Calculations on orthorhombic Ru₇IrO₁₆ in Immm with r2SCAN yield an energy above hull of 0.0 meV/atom, a cohesive energy of 5.19 eV/atom, a states at Fermi level of 0.35 per eV per atom, an unenhanced Sommerfeld coefficient of 19.7 mJ/(mol K²), a density of 7.62 g/cm³ and a formation energy with spin-orbit coupling of -1.172 eV/atom. With r2SCAN, we obtain for hexagonal Hf₆FeAs₂ in P-62m an energy above hull of 38 meV/atom, a cohesive energy of 6.03 eV/atom, a states at Fermi level of 0.57 per eV per atom, an unenhanced Sommerfeld coefficient of 12.15 mJ/(mol K²), a density of 12.57 g/cm³ and a formation energy with spin-orbit coupling of -0.639 eV/atom.